Crystal	Symmetry	Case	Method	Result
orthorhombic MgPdGa	Pnma, no. 62	(1 0 0)-oriented surface, 5.8 Å thick	DFT-LDA	DOS near E_F (about ±0.2 eV) 0.463 states/eV per atom
rhombohedral CaLa₂Au	R-3m, no. 166	-	optB88-vdW	DOS near E_F (about ±0.2 eV) 1.414 states/eV per atom; mean Fermi speed 1.892 10⁵ m/s